Formula & Space group & Theory & Remark & Result \\
\hline
Y2Ir3Si5 & Ibam & DFT (r2SCAN) & - & C44 93.5 GPa; C55 46.2 GPa; C66 93.0 GPa \\
Hf2Rh3Ir3 & Pmmm & DFT (r2SCAN) & - & C44 189 GPa; C55 189 GPa; C66 195 GPa \\
Pd5GeSb & P4/mmm & DFT (r2SCAN) & - & C11 214 GPa; C12 145 GPa; C13 129 GPa; C33 216 GPa; C44 50.2 GPa; C66 70.3 GPa \\
SrLaRh2In4 & Amm2 & DFT (r2SCAN) & - & C44 18.3 GPa; C55 37.7 GPa; C66 59.4 GPa \\
LiBa2Si3 & Fddd & DFT (r2SCAN) & - & C44 28.0 GPa; C55 28.7 GPa; C66 37.8 GPa \\
AgZn2Te3 & Cc & r²SCAN+rVV10 & - & C46 -3.2 GPa \\
Ag3Al & Pmmn & DFT (r2SCAN) & - & C11 179 GPa; C12 72.5 GPa; C13 86.7 GPa; C22 156 GPa; C23 94.3 GPa; C33 137 GPa \\
SrTiF5 & C2/c & r²SCAN+U & elastically unstable & C46 -0.9 GPa \\
C6H8Cl4N4Pd & P21/c & r²SCAN+rVV10 & - & C11 39.4 GPa; C12 18.3 GPa; C13 39.9 GPa; C22 30.4 GPa; C23 15.9 GPa; C33 54.8 GPa \\
Cu3MnSe2S2 & C2 & DFT (r2SCAN) & - & C46 -0.7 GPa \\
Sc2Ag & Pnma & DFT (r2SCAN) & - & C11 93.3 GPa; C12 50.7 GPa; C13 60.1 GPa; C22 125 GPa; C23 58.2 GPa; C33 127 GPa \\
Sr5Zn5Ga2 & C2/m & DFT (r2SCAN) & - & C11 45.7 GPa; C12 21.5 GPa; C13 18.1 GPa; C22 64.7 GPa; C23 19.9 GPa; C33 35.5 GPa \\